## rhombohedral Mo2AlC (10-11) (space group R3m), top layer Mo, then C and, on the other side, top layer Mo, then Al
r2SCAN meta-GGA results
surface energy γ̄ (mean of top and bottom surfaces): 2.54 J/m²
mean tensile surface stress τ (in-plane average): 1.8 N/m

## Ta3Co gate on a-HfO2
r2SCAN meta-GGA results
remark: a learned potential made the glass
Φ_m of the separated electrode: 3.999 eV
unrelaxed work of adhesion: 3.315 J/m²

## ZrCo2Pt (space group P4/mmm)
r2SCAN meta-GGA results
V_zz at the Zr nucleus: 2.08 ×10²¹ V/m²
EFG asymmetry (Zr): 0.00
absolute value of eQV_zz/h at the zirconium nucleus: 8.83 MHz
highest nuclear quadrupole resonance frequency of zirconium: 2.65 MHz
V_zz at the Co nucleus: 4.68 ×10²¹ V/m²

## hexagonal WB2(0001) grown on monoclinic CaGa4O7(20-1)
r2SCAN+rVV10 results
remark: this method failed a lab check: work of separation
work of separation W_sep: 2.11 J/m²

## Sn(100) on Ti-ended Ti5Si3(0001) (Mn5Si3 structure)
r2SCAN+rVV10 results
work of separation W_sep: 2.47 J/m²
W_adh (upper limit 2 × metal surface energy): 1.19 J/m²
wetting angle: 0 deg
interface spacing: 1.42 Å

## orthorhombic NaO2Cl (space group Cmcm)
r2SCAN meta-GGA results
direction-averaged optical dielectric constant: 2.567
n_∞ (orientational average): 1.602

## trigonal LaF3
r2SCAN meta-GGA results
frequency of the most intense IR-active phonon: 159 cm-1
integrated IR intensity (strongest peak): 271 km/mol
summed IR intensity ΣI_IR: 1316 km/mol
highest polar LO phonon frequency: 452 cm-1

## monoclinic ordered Sn0.125Ge0.5625Si0.3125 (space group Cm)
rSCAN results
mean density of states in a window of roughly ±0.4 eV centred on E_F: 0.070 states/eV per atom